Computed values

ZrNbN<sub>2</sub> [#166] was studied in r2SCAN, where its conventional cell volume (hexagonal axes) equals 136.2 Å³ and its number of atoms in the cell equals 12.

Ta<sub>2</sub>CoAl<sub>3</sub> [#166] was studied in SevenNet-l3i5 (machine-learned potential), where its volume of the unit cell (hexagonal axes, Z = 3) equals 264.7 Å³.

LaY<sub>2</sub>Mg<sub>6</sub> [#191] was studied in r2SCAN, where its unit cell volume (Z = 1) equals 243.8 Å³.

Within PBEsol, SrSbVO<sub>5</sub> [#2] is found to have a conventional cell volume (16 atoms) of 247.1 Å³.

In<sub>2</sub>SbI [#187] was studied in rev-vdW-DF2, where its unit-cell volume equals 311.6 Å³ and its number of atoms in the cell equals 8.

CrIrTe [#63] was studied in r2SCAN+D3(BJ), where its cell volume (12 atoms) equals 238.9 Å³.

Within PET-OMat-S (machine-learned potential), Nb4Se3 [R-3m] is found to have a cell volume V (hexagonal axes, Z = 3) of 396.3 Å³.

Within AM05, In<sub>2</sub>AlGaS<sub>4</sub> [#5] (remark: doubtful: it relaxed to a cell whose proportions differ from the given one's by over 8%) is found to have a cell volume of 463.1 Å³, a number of formula units Z of 2 and a volume per atom of 28.95 Å³.

Cd<sub>2</sub>(BF<sub>4</sub>)As [#122] was studied in r2SCAN+rVV10, where its volume of the unit cell equals 649.6 Å³ and its number of atoms in the cell equals 32.

Pd<sub>9</sub>AlSn<sub>2</sub> [#164] was studied in TM, where its unit cell volume (12 atoms) equals 184.1 Å³ and its volume per atom equals 15.34 Å³.

LuMgPd2 [P4/mmm] was studied in r2SCAN, where its unit cell volume equals 71.80 Å³ and its number of formula units Z equals 1.

Within PBEsol, Ti<sub>2</sub>Si [#63] is found to have a conventional cell volume of 179.2 Å³ and a number of formula units Z of 4.

AuCd-type NbPt was studied in r2SCAN, where its unit cell volume equals 65.16 Å³ and its number of formula units Z equals 2.

Within r2SCAN+rVV10, Cs<sub>4</sub>CdBi<sub>2</sub> [#166] is found to have a unit cell volume (hexagonal axes, 21 atoms) of 1184 Å³ and a volume per atom of 56.37 Å³.

Within LDA, Y<sub>3</sub>Si<sub>2</sub> [#127] is found to have a volume of the conventional unit cell (10 atoms) of 223.3 Å³ and a volume per atom of 22.33 Å³.

cubic CaSiO3 perovskite [Pm-3m] was studied in r2SCANh, where its unit cell volume equals 45.36 Å³ and its number of atoms in the cell equals 5.